Within r2SCAN, BiGeF7 (P21) is found to have a highest phonon frequency of 680 cm-1, a highest longitudinal phonon frequency at gamma of 675 cm-1, a mean phonon frequency of 283 cm-1, a Debye temperature of the mean phonon frequency of 543 K, a widest phonon gap of 25 cm-1 and a zero point energy of 52.7 meV/atom.
cryolite-type Na3AlH6 was studied in r2SCAN, where its highest phonon frequency equals 1590 cm-1, its mean phonon frequency equals 653 cm-1, its Debye temperature of the mean phonon frequency equals 1253 K, its widest phonon gap equals 152 cm-1, its zero point energy equals 121.5 meV/atom and its isochoric specific heat at 298 K equals 1.32 J/(g K).
TlRaIO6 (P312) was studied in r2SCAN, where its highest phonon frequency equals 691 cm-1, its highest longitudinal phonon frequency at gamma equals 691 cm-1, its mean phonon frequency equals 327 cm-1, its Debye temperature of the mean phonon frequency equals 627 K, its widest phonon gap equals 66 cm-1 and its zero point energy equals 60.8 meV/atom.
Within r²SCAN+rVV10, GeBr2F10 (P21/c, #14) is found to have a highest phonon frequency of 731 cm-1, a highest longitudinal phonon frequency at gamma of 731 cm-1, a mean phonon frequency of 292 cm-1, a Debye temperature of the mean phonon frequency of 561 K, a widest phonon gap of 39 cm-1 and a zero point energy of 54.4 meV/atom.
Within r2SCAN, Mg6GaO8 (Fm-3m, #225) (remark: may be too low, without LO-TO splitting) is found to have a highest phonon frequency of 586 cm-1.
Sr2ZnMnO2S2 (P3m1) was studied in r2SCAN, where its highest phonon frequency equals 623 cm-1, its mean phonon frequency equals 227 cm-1, its Debye temperature of the mean phonon frequency equals 436 K, its widest phonon gap equals 107 cm-1, its zero point energy equals 42.2 meV/atom and its isochoric specific heat at 298 K equals 0.451 J/(g K).